Task: estimate the DFT (PBEsol) result for Ca2SSe (R-3m) (ε_biax = +1.5% in the (0001) plane).
Answer: E_strain 3.251 meV/atom and mean biaxial stress (tension positive) 1.515 GPa

Q: What does r2SCAN+rVV10 give for C6H11NO3S (C2)?
A: The closest H–O contact distance is 0.99 Å, the closest H–N contact distance is 1.03 Å, the closest C–H contact distance is 1.09 Å, the closest C–O contact distance is 1.23 Å and the closest C–S contact distance is 1.81 Å.

Task: estimate the HSE06 hybrid DFT result for PbCd2O4 (Pbam).
Answer: theoretical energy band gap 1.16 eV
Experiment gives PbCd2O4 (amorphous) an optical gap of 1.8 eV.

Task: estimate the r2SCAN meta-GGA result for SrAgAl (P-6m2).
Answer: theoretical energy band gap 0.00 eV

Task: estimate the r2SCAN+rVV10 result for P63mc CdS(10-10) on Pmc21 AlInN2(110) [wurtzite (10-10)].
Answer: work of separation 0.98 J m-2, minimum distance across the interface d_min 1.80 Å and dipole potential step across the interface 1.13 eV

Task: estimate the r2SCAN+rVV10 result for C12H8MnN2Se3Sn (P-1).
Answer: compression modulus 12 GPa

Q: What does HSE06 + SOC give for Sn3S4 (C2/m)?
A: The Seebeck coefficient at zero doping and 600 K with 1/τ(E) ∝ DOS(E) is -489 μV/K and the Seebeck coefficient at zero doping and 900 K with 1/τ(E) ∝ DOS(E) is -362 μV/K.

Q: What does r2SCAN shifted to the HSE06 gap give for BaNbO(IO3)5 (Cc)?
A: The n_∞ is 2.03, the ε_inf is 4.11, the refractive index at 589 nm is 2.08, the long-wavelength refractive-index anisotropy is 0.031, the birefringence Δn at 589 nm is 0.036 and the Abbe value is 25.